Simulation summary

When iodine incorporated on the tellurium sublattice (I_{Te}) in cadmium telluride (CdTe) is calculated with DFT-HSE06, the magnetic moment (q = +1) is 0 Bohr magnetons.